Calculated properties

- L21-TiNi2Al: RPBE volume of the conventional unit cell (16 atoms) 210.9 Å³
- O'3-sodium nickelate: GGA-PBEsol unit cell volume 78.24 Å³, number of atoms in the cell 8
- boron monosulfide (BS) [#194]: optB86b-vdW unit cell volume 109.6 Å³, number of formula units Z 4
- chalcopyrite zinc tin arsenide: GGA-PBEsol cell volume V 401.3 Å³, number of formula units Z 4
- Hf2CuAl3 [#8]: MACE-MPA-0 (machine-learned potential) volume of the unit cell (Z = 2) 203.0 Å³, volume per atom 16.92 Å³
- PdPtCuIn [#47]: r²SCAN unit cell volume (Z = 1) 61.28 Å³
- LiAgNb2Te6 [#12]: PET-OMat-S (machine-learned potential) volume of the conventional unit cell (Z = 2) 525.9 Å³
- ZnCdSn2O6 [#146]: r²SCAN cell volume (hexagonal axes) 355.8 Å³, number of formula units Z 3, volume per atom 11.86 Å³
- La3AlO [Pm-3m]: r²SCAN volume of the conventional unit cell (5 atoms) 127.9 Å³
- Nb3Te5Se [#8]: rVV10 cell volume (Z = 2) 492.1 Å³
- CaSrTi2O6 [#25]: GGA-PBEsol unit cell volume (10 atoms) 117.2 Å³
- titanium monotelluride (TiTe) [#62]: MACE-MPA-0 (machine-learned potential) cell volume V 171.5 Å³, number of atoms in the cell 8, volume per atom 21.43 Å³
- AgAl5Te2Se6 [#5]: r2SCAN+rVV10 unit cell volume 731.1 Å³, number of atoms in the cell 28
- InGa4P2As3 [#44]: r²SCAN unit cell volume (20 atoms) 454.2 Å³, volume per atom 22.71 Å³
- Pb2Sn2S3Se [#160]: GGA-PBEsol unit cell volume (hexagonal axes) 605.9 Å³, number of formula units Z 3
- Mn3Ni20As6 [#225]: GGA-PBE unit-cell volume (116 atoms) 1470 Å³
- TaZrCN [R3m]: AM05 conventional cell volume (hexagonal axes) 136.8 Å³, number of atoms in the cell 12, volume per atom 11.40 Å³
- PbPO3F [#9]: r²SCAN cell volume V (24 atoms) 343.0 Å³, volume per atom 14.29 Å³
- CoCuSbAs [#156]: GGA-PBEsol cell volume (4 atoms) 63.99 Å³
- K2PtH6 [Fm-3m]: AM05 cell volume V (Z = 4) 544.3 Å³
- Rb4H4TeS3 [Cm]: GGA-PBEsol conventional cell volume (24 atoms) 591.5 Å³
- YBiO2Se [#107]: r²SCAN volume of the unit cell 180.0 Å³, number of formula units Z 2
- Sc6Bi3SbTe2 [C2]: r²SCAN volume of the conventional unit cell 631.5 Å³, number of atoms in the cell 24
- MoPd [#51]: r²SCAN volume of the conventional unit cell 59.88 Å³, number of atoms in the cell 4
- InGa2P3 [#186]: r²SCAN unit cell volume 264.5 Å³, number of atoms in the cell 12
- hexagonal tantalum diboride: rSCAN unit-cell volume (3 atoms) 27.33 Å³
- HfZnNiAl [#216]: SevenNet-l3i5 (machine-learned potential) conventional cell volume 240.7 Å³, number of formula units Z 4
- iridium dioxide (IrO2) [#136]: PET-OMat (a learned potential that was trained on PBE), at its own relaxed structure and not DFT's conventional cell volume (Z = 2) 65.82 Å³
- CdZn2Se3 [#157]: PET-OMat-S (machine-learned potential) volume of the conventional unit cell 307.5 Å³, number of atoms in the cell 12
- strontium metaphosphate (SrP2O6) [#162]: SCAN+rVV10 unit cell volume (Z = 1) 96.97 Å³
- Cu2ZnGeS3Te [#8]: r²SCAN unit-cell volume 327.3 Å³, number of atoms in the cell 16
- tungsten carbide (WC) [#194]: MS1 volume of the unit cell (4 atoms) 41.75 Å³, volume per atom 10.44 Å³